First-principles data

La3Ga3Si (Imm2)
functional: r2SCAN
states at the Fermi level per eV per atom of its element (La 5d): 0.97
states at the Fermi level per eV per atom of its element (La 4f): 0.069
states at the Fermi level per eV per atom of its element (Ga 4s): 0.012
states at the Fermi level per eV per atom of its element (Ga 4p): 0.29
states at the Fermi level per eV per atom of its element (Si 3p): 0.13

GdRh3C (#221)
functional: r2SCAN
states at the Fermi level per eV per atom of its element (Gd 5d): 0.015
states at the Fermi level per eV per atom of its element (Gd 4f): 0.001
states at the Fermi level per eV per atom of its element (Rh 4d): 0.13
states at the Fermi level per eV per atom of its element (C 2p): 0.061

LiCuAl2Se4 (#82)
functional: r2SCAN
depth of absorption at 30.4 nm by TDDFT: 125.2 nm
depth of absorption at 58.4 nm by TDDFT: 26.5 nm
reflectance at 30.4 nm by TDDFT: 0.16 %
reflectance at 58.4 nm by TDDFT: 4.9 %

Mg2IrInO6 (R3), Ru substituting for Ir, 1 in 4
functional: r2SCAN
remark: not the ground state; doubtful: the cells may differ in a second way, such as a distortion that only some of them made, so their differences needn't come from the stated change
substitution energy: -1.37 eV

Mo2Ir5Pd (#38), Mössbauer signal from 193Ir nuclei
functional: r2SCAN
mean isomer shift against Ir metal: 0.53 mm/s

FeGe(BO3)2 (#2)
functional: r2SCAN+U
rms displacement along one axis at 298 K (Fe): 0.069 Å
rms displacement along one axis at 298 K (Ge): 0.055 Å
rms displacement along one axis at 298 K (B): 0.065 Å
rms displacement along one axis at 298 K (O): 0.069 Å

Li3Cr2TiS6 (#12)
functional: r2SCAN
calculated least direct gap: 0.27 eV

NaCl-type dysprosium phosphide, holes in the valence band
functional: r2SCAN+SOC
remark: The undoped crystal's own electrons and holes change the coefficient by 10 μV/K or more up to 10²⁰ per cm³ at 300 K, up to 10²¹ at 600 K and up to 10²¹ at 900 K, and the second set's often at heavier doping and lower temperature too. Those values, of which some even have their sign reversed, hang on the overlap, and on giving electrons and holes the same relaxation time. r2SCAN can close a real gap. In the DFT code and without spin-orbit coupling, HSE06 gives these bands no gap
Seebeck coefficient at 300 K (doping 1e+18 per cm³): -4 μV/K
Seebeck coefficient at 300 K (doping 1e+19 per cm³): -4 μV/K
Seebeck coefficient at 300 K (doping 1e+20 per cm³): -3 μV/K
Seebeck coefficient at 300 K (doping 1e+21 per cm³): 10 μV/K